Simulation summary

Crystal; Space group; System; Functional; Remark; Result
Ag2In2TeSe3; C2; holes; HSE06 with spin–orbit coupling; -; "Seebeck coefficient at 600 K and a carrier concentration of 1e+18 cm⁻³ 571 μV/K; Seebeck coefficient at 600 K and a carrier concentration of 1e+19 cm⁻³ 377 μV/K; Seebeck coefficient at 600 K and a carrier concentration of 1e+20 cm⁻³ 205 μV/K; Seebeck coefficient at 600 K and a carrier concentration of 1e+21 cm⁻³ 85 μV/K"
rhombohedral AuSiP; No. 160; holes; r²SCAN with spin–orbit coupling; The undoped crystal's own electrons and holes change the coefficient by 10 μV/K or more up to 10¹⁹ per cm³ at 900 K, and the second set's often at heavier doping and lower temperature too. Those values hang on the gap, and on giving electrons and holes the same relaxation time. r2SCAN usually makes a gap too narrow. HSE06 gives these bands a gap of 1.34 eV; "Seebeck coefficient at 600 K and a carrier concentration of 1e+18 cm⁻³ 801 μV/K; Seebeck coefficient at 600 K and a carrier concentration of 1e+19 cm⁻³ 603 μV/K; Seebeck coefficient at 600 K and a carrier concentration of 1e+20 cm⁻³ 405 μV/K; Seebeck coefficient at 600 K and a carrier concentration of 1e+21 cm⁻³ 210 μV/K"
triclinic La4As2O4S5; No. 1; electrons; r²SCAN with spin–orbit coupling; -; "Seebeck coefficient at 600 K and a carrier concentration of 1e+18 cm⁻³ -723 μV/K; Seebeck coefficient at 600 K and a carrier concentration of 1e+19 cm⁻³ -524 μV/K; Seebeck coefficient at 600 K and a carrier concentration of 1e+20 cm⁻³ -326 μV/K; Seebeck coefficient at 600 K and a carrier concentration of 1e+21 cm⁻³ -128 μV/K"
P; P-3m1; holes; HSE06 with spin–orbit coupling; -; "Seebeck coefficient at 600 K and a carrier concentration of 1e+18 cm⁻³ 613 μV/K; Seebeck coefficient at 600 K and a carrier concentration of 1e+19 cm⁻³ 423 μV/K; Seebeck coefficient at 600 K and a carrier concentration of 1e+20 cm⁻³ 227 μV/K; Seebeck coefficient at 600 K and a carrier concentration of 1e+21 cm⁻³ 58 μV/K"
tetragonal CaSnS2F; No. 129; electrons; r²SCAN with spin–orbit coupling; The undoped crystal's own electrons and holes change the coefficient by 10 μV/K or more up to 10²¹ per cm³ at 300 K, up to 10²¹ at 600 K and up to 10²¹ at 900 K, and the second set's often at heavier doping and lower temperature too. Those values hang on the overlap, and on giving electrons and holes the same relaxation time. r2SCAN can close a real gap; "Seebeck coefficient at 600 K and a carrier concentration of 1e+18 cm⁻³ -6 μV/K; Seebeck coefficient at 600 K and a carrier concentration of 1e+19 cm⁻³ -6 μV/K; Seebeck coefficient at 600 K and a carrier concentration of 1e+21 cm⁻³ -3 μV/K"
wurtzite ZnTe; -; electrons; r²SCAN with spin–orbit coupling; -; "Seebeck coefficient at 600 K and a carrier concentration of 1e+18 cm⁻³ -392 μV/K; Seebeck coefficient at 600 K and a carrier concentration of 1e+19 cm⁻³ -230 μV/K; Seebeck coefficient at 600 K and a carrier concentration of 1e+20 cm⁻³ -146 μV/K; Seebeck coefficient at 600 K and a carrier concentration of 1e+21 cm⁻³ -96 μV/K"
BaSrPdO3; C2/m; electrons; r²SCAN with spin–orbit coupling; The undoped crystal's own electrons and holes change the coefficient by 10 μV/K or more up to 10¹⁹ per cm³ at 600 K and up to 10¹⁹ at 900 K, and the second set's often at heavier doping and lower temperature too. Those values hang on the gap, and on giving electrons and holes the same relaxation time. r2SCAN usually makes a gap too narrow. HSE06 gives these bands a gap of 2.01 eV; "Seebeck coefficient at 600 K and a carrier concentration of 1e+18 cm⁻³ -446 μV/K; Seebeck coefficient at 600 K and a carrier concentration of 1e+19 cm⁻³ -459 μV/K; Seebeck coefficient at 600 K and a carrier concentration of 1e+20 cm⁻³ -272 μV/K; Seebeck coefficient at 600 K and a carrier concentration of 1e+21 cm⁻³ -86 μV/K"
BaY2F8; C2/m; electrons; HSE06 with spin–orbit coupling; -; "Seebeck coefficient at 600 K and a carrier concentration of 1e+18 cm⁻³ -613 μV/K; Seebeck coefficient at 600 K and a carrier concentration of 1e+19 cm⁻³ -417 μV/K; Seebeck coefficient at 600 K and a carrier concentration of 1e+20 cm⁻³ -234 μV/K; Seebeck coefficient at 600 K and a carrier concentration of 1e+21 cm⁻³ -112 μV/K"